Calculated properties

crystal	space group	case	theory	remark	result
Al₂IrNiFe₂Mn₂	P4̄m2	-	r2SCAN meta-GGA	-	hull distance 95 meV per atom; cohesion energy 4.70 eV/atom; DOS at E_F 0.60 per eV per atom; unrenormalized Sommerfeld coefficient γ_0 11.36 mJ/(mol K²); crystal density 8.71 g cm⁻³; heat of formation with spin-orbit effects included -0.355 eV/atom
CuPdNb	P6̄m2	-	r2SCAN meta-GGA	-	hull distance 52 meV per atom; cohesion energy 4.98 eV/atom; DOS at E_F 0.78 per eV per atom; unrenormalized Sommerfeld coefficient γ_0 5.52 mJ/(mol K²); crystal density 9.90 g cm⁻³
Al₂RhY	Cmcm	-	r2SCAN meta-GGA	-	hull distance 13 meV per atom; cohesion energy 5.07 eV/atom; DOS at E_F 0.61 per eV per atom; unrenormalized Sommerfeld coefficient γ_0 5.72 mJ/(mol K²); crystal density 5.42 g cm⁻³
CuCo₄	-	film, in (110) orientation,, ~12 Å thick ({210} of the parent cubic lattice)	PBEsol+DMFT	-	electronic heat capacity coefficient 112.00 mJ/(mol K²)
MgCaSi₂	Pnma	-	r2SCAN meta-GGA	-	hull distance 15 meV per atom; cohesion energy 3.66 eV/atom; DOS at E_F 0.12 per eV per atom; unrenormalized Sommerfeld coefficient γ_0 1.12 mJ/(mol K²); crystal density 2.36 g cm⁻³
Ni₂Co₅	C2/m	-	PBEsol+DMFT	-	electronic heat capacity coefficient 129.22 mJ/(mol K²)
Y3AuN	Cmcm	-	r2SCAN meta-GGA	-	hull distance 64 meV per atom; cohesion energy 5.26 eV/atom; DOS at E_F 0.53 per eV per atom; unrenormalized Sommerfeld coefficient γ_0 6.20 mJ/(mol K²); crystal density 7.38 g cm⁻³; heat of formation with spin-orbit effects included -1.164 eV/atom
Ga₂CuRh₄Y	P4/mmm	-	r2SCAN meta-GGA	-	hull distance 51 meV per atom; cohesion energy 5.06 eV/atom; DOS at E_F 0.40 per eV per atom; unrenormalized Sommerfeld coefficient γ_0 7.52 mJ/(mol K²); crystal density 9.93 g cm⁻³
Fe₆SrSb	P1̄	-	PET-OMat, harmonic, on a structure that the potential relaxed and DFT didn't	-	edge ratio ν_high/ν_low of the lowest-lying vibrational band gap predicted by an ML potential (1 for a gapless spectrum) 1; zero-point energy from a machine-learned potential 34.2 meV per atom; vibrational entropy at 298 K from a machine-learning potential 252.0 J/(mol K)
amorphous Zr₇₈Si₂₂	-	-	r2SCAN meta-GGA	a learned potential made the glass	S_vib at T = 300 K 4.11 k_B per atom; phonon zero-point energy 31.6 meV per atom
In₆PdY	P4/mmm	-	r2SCAN meta-GGA	-	hull distance 146 meV per atom; cohesion energy 3.14 eV/atom; DOS at E_F 0.30 per eV per atom; unrenormalized Sommerfeld coefficient γ_0 5.60 mJ/(mol K²); crystal density 7.47 g cm⁻³
ordered W₀.₂₅Mo₀.₇₅SSe₀.₅Te₀.₅	P3m1	ordered, space group P3m1, 0% unlike pairs	PBEsol+DMFT	-	electronic heat capacity coefficient 0.480 mJ/(mol K²)
MoCo2	Cmcm	-	PBEsol+DMFT	-	electronic heat capacity coefficient 10.407 mJ/(mol K²)
potassium yttrium diphosphate (KYP₂O₇)	P2₁/c	-	r2SCAN meta-GGA	-	vib. entropy (50 K) 25 J/(mol K); vib. entropy (100 K) 73 J/(mol K); vib. entropy (200 K) 155 J/(mol K); vib. entropy (298 K) 222 J/(mol K); vib. entropy (600 K) 372 J/(mol K); vib. entropy (1000 K) 499 J/(mol K)
Ga₃Zn₄MgCa₂	P4̄m2	-	r2SCAN meta-GGA	-	hull distance 44 meV per atom; cohesion energy 2.38 eV/atom; DOS at E_F 0.38 per eV per atom; unrenormalized Sommerfeld coefficient γ_0 8.9 mJ/(mol K²); crystal density 4.90 g cm⁻³
Y₄CNS₂	P2/m	-	r2SCAN meta-GGA	-	hull distance 14 meV per atom; cohesion energy 6.20 eV/atom; DOS at E_F 0.21 per eV per atom; unrenormalized Sommerfeld coefficient γ_0 3.92 mJ/(mol K²); crystal density 5.05 g cm⁻³
In₄Ag₂Sr₃	C2/m	-	r2SCAN meta-GGA	-	hull distance 8 meV per atom; cohesion energy 2.81 eV/atom; DOS at E_F 0.45 per eV per atom; unrenormalized Sommerfeld coefficient γ_0 9.54 mJ/(mol K²); crystal density 6.06 g cm⁻³
PuCe₂K₂S₆	C2/m	-	r²SCAN+rVV10	-	cohesion energy 5.01 eV/atom; DOS at E_F 1.12 per eV per atom; unrenormalized Sommerfeld coefficient γ_0 29.0 mJ/(mol K²); crystal density 4.09 g cm⁻³; heat of formation with spin-orbit effects included -2.037 eV/atom
MnCoN₂	R3m	-	r2SCAN meta-GGA	-	hull distance 103 meV per atom; cohesion energy 4.58 eV/atom; DOS at E_F 0.31 per eV per atom; unrenormalized Sommerfeld coefficient γ_0 2.88 mJ/(mol K²); crystal density 5.75 g cm⁻³
vanadium(IV) oxide(R) (VO2)	-	-	PBEsol+DMFT	-	electronic heat capacity coefficient 20.127 mJ/(mol K²)
PtTi₃C₂	P6₃/mmc	-	r2SCAN meta-GGA	-	hull distance 36 meV per atom; cohesion energy 6.79 eV/atom; DOS at E_F 0.58 per eV per atom; unrenormalized Sommerfeld coefficient γ_0 8.22 mJ/(mol K²); crystal density 8.27 g cm⁻³; heat of formation with spin-orbit effects included -0.954 eV/atom
FeW₂B₂	Immm	-	r2SCAN meta-GGA	-	hull distance 16 meV per atom; cohesion energy 6.96 eV/atom; DOS at E_F 0.41 per eV per atom; unrenormalized Sommerfeld coefficient γ_0 4.85 mJ/(mol K²); crystal density 14.3 g cm⁻³; heat of formation with spin-orbit effects included -0.348 eV/atom
C11b AlCr₂	-	-	PBEsol+DMFT	-	electronic heat capacity coefficient 9.855 mJ/(mol K²)
GaInIr	Pnma	-	r2SCAN meta-GGA	-	hull distance 3 meV per atom; cohesion energy 4.52 eV/atom; DOS at E_F 0.28 per eV per atom; unrenormalized Sommerfeld coefficient γ_0 1.98 mJ/(mol K²); crystal density 12.19 g cm⁻³; heat of formation with spin-orbit effects included -0.384 eV/atom